First-principles data

Fm-3m ZrN(100) on Pnma GeSe(100) by r2SCAN+rVV10 (remark: this method failed a lab check: work of separation) => work of separation 0.93 J/m²
Fm-3m Fe<sub>3</sub>Si(111) on a Fddd TiSi<sub>2</sub>(001) substrate by r2SCAN+rVV10 => work of separation 4.09 J/m², shortest distance across 2.24 Å, contact potential 0.0553 eV
Pna2<sub>1</sub> MgGeN<sub>2</sub>(010) on a Pca2<sub>1</sub> ZrO<sub>2</sub>(210) substrate by r2SCAN+rVV10 => work of separation 1.74 J/m², shortest distance across 1.82 Å, interface dipole 0.47 eV
Pm-3m TiRu(110) on a F-43m ZnTe(110) substrate by r2SCAN+rVV10 (remark: this method failed a lab check: work of separation) => work of separation 1.98 J/m²